Calculated properties

tetragonal Ca1 Ni8 Sn4 Sr1 in No. 97 / DFT-PBEsol / unit cell volume 457.1 Å³ / number of formula units Z 2 / volume per atom 16.33 Å³